* h-boron nitride: r2SCAN+D4 unit cell volume 35.68 Å³, number of atoms in the cell 4
* AuLiNb [No. 67]: SevenNet-0 (machine-learned potential) (remark: doubtful: it relaxed to a cell whose proportions differ from the given one's by over 8%) cell volume V 213.9 Å³, number of atoms in the cell 12
* TaRu3Ge2 [P4/mmm]: PET-OMAD-S (machine-learned potential) volume of the unit cell 84.39 Å³, number of atoms in the cell 6
* C2NbTa2 [No. 166]: r2SCAN+SOC volume of the conventional unit cell (hexagonal axes, Z = 3) 191.8 Å³
* CsF5FrMn [No. 47]: r2SCAN+rVV10 cell volume V (Z = 1) 172.4 Å³
* ReSeTe [No. 216]: r2SCAN+rVV10 volume of the conventional unit cell 1071 Å³, number of formula units Z 16, volume per atom 22.31 Å³
* YAlO3 (yttrium orthoaluminate) [No. 167]: DFT-PBEsol cell volume (hexagonal axes) 300.6 Å³, number of atoms in the cell 30, volume per atom 10.02 Å³
* C2NbZr [No. 166]: PET-OMAD-S (machine-learned potential) unit cell volume (hexagonal axes, Z = 6) 283.2 Å³
* Ge2ZrSiO6 [Amm2]: DFT-PBE volume of the unit cell (Z = 2) 263.8 Å³
* cinnabar mercury telluride [No. 152]: r2SCAN+rVV10 unit cell volume (Z = 3) 186.9 Å³
* Br6PdSr [No. 148]: DFT-r2SCAN volume of the unit cell (hexagonal axes, Z = 3) 738.0 Å³
* Y3RhAl3Ge2 [P-62m]: PET-OMAD-S (machine-learned potential) unit cell volume (9 atoms) 172.9 Å³
* TcAl6 [Cmcm]: DFT (LDA) conventional cell volume (28 atoms) 435.4 Å³
* Tl2AlF5·H2O [No. 63]: DFT-r2SCAN unit cell volume (Z = 4) 607.6 Å³
* NiPt2Co [P4/mmm]: DFT-PBEsol unit-cell volume (Z = 1) 51.68 Å³, volume per atom 12.92 Å³
* CH6Cl5Hg2N3 [No. 20]: r2SCAN+rVV10 cell volume (Z = 4) 1072 Å³
* CdZn3O4 [Amm2]: DFT-PBE cell volume V 215.8 Å³, number of atoms in the cell 16
* InNi2Sn5Sr2 [No. 38]: r2SCAN+rVV10 conventional cell volume (Z = 2) 482.3 Å³
* BiK3O3 [No. 217]: HSE06+D3 volume of the conventional unit cell 1153 Å³, number of atoms in the cell 56, volume per atom 20.59 Å³
* Bi3Br4Mg2 [No. 143]: r2SCAN+rVV10 unit cell volume 1140 Å³, number of formula units Z 4
* Al3Zn [No. 194]: DFT-PBEsol unit cell volume (Z = 2) 127.9 Å³
* Pb4As2O [I4mm]: DFT (LDA) unit cell volume (14 atoms) 353.8 Å³, volume per atom 25.27 Å³
* rock salt rubidium fluoride: PBE+D4 cell volume V (Z = 4) 187.5 Å³
* Mn3NiN [Pm-3m]: SCAN (remark: doubtful) unit cell volume (5 atoms) 58.24 Å³, volume per atom 11.65 Å³
* Bi4MgPd15 [No. 123]: DFT-r2SCAN conventional cell volume 336.4 Å³, number of formula units Z 1
* AlAs8Ga7 [No. 6]: MACE-MPA-0 (machine-learned potential) unit cell volume 378.9 Å³, number of formula units Z 1
* Hg2Zn2S3Te [P3m1]: MS0 volume of the unit cell 197.9 Å³, number of formula units Z 1, volume per atom 24.74 Å³
* SiO2 (silica) [No. 9]: Tersoff (force field) volume of the conventional unit cell (Z = 8) 379.3 Å³, volume per atom 15.80 Å³
* C2CsN5 [No. 15]: DFT-PBEsol cell volume (Z = 4) 553.2 Å³, volume per atom 17.29 Å³
* As2BaZn2 [No. 123]: DFT-HSE06 unit cell volume (Z = 1) 112.9 Å³
* Cu3S4Sb [No. 217]: DFT-r2SCAN cell volume (16 atoms) 287.2 Å³
* Ir2NSb3 [No. 4]: DFT-PBEsol unit-cell volume (12 atoms) 246.2 Å³